Computed values

[r²SCAN+rVV10] Ba2US6 (space group P42/nmc), neutral Ba vacancy, Ba-rich: unrelaxed defect formation energy = 5.81 eV, change in net magnetisation = -2 μB
[r2SCAN] tetragonal AgCuAl₂S₄ (space group No. 121), neutral Al vacancy, Al-rich limit: unrelaxed defect formation energy = 5.26 eV
[r2SCAN] tetragonal Co₄Ga₃Al (space group No. 123), neutral Ga vacancy, Ga-rich growth conditions, 1c site at fractional coordinates (0.5, 0.5, 0) (remark: ends as Co on Ga's site beside a vacancy of Co): unrelaxed defect formation energy = 2.54 eV, change in net magnetisation = 2.7 μB
[r2SCAN] Li4La3Ge4 (space group Immm), neutral Li vacancy, Li-rich: unrelaxed defect formation energy = 1.74 eV
[r2SCAN] fluorite-type AuAl₂, neutral Au vacancy, Au-rich limit: unrelaxed defect formation energy = 3.24 eV
[r2SCAN] face-centered cubic Rh, neutral vacancy, Rh-rich limit: unrelaxed defect formation energy = 1.90 eV, change in net magnetisation = 0.0 μB
[r2SCAN] rhombohedral Sr₃ScRhO₆ (space group No. 167), neutral Sr vacancy, Sr-rich limit: unrelaxed defect formation energy = 7.88 eV
[r2SCAN] rhombohedral Ca₂Cu₂Zn₁₅ (space group No. 166), neutral Zn vacancy, 18f position, fractional coordinates 0.29, 0, 0, zinc-rich environment: unrelaxed defect formation energy = 0.95 eV, change in net magnetisation = 0.0 μB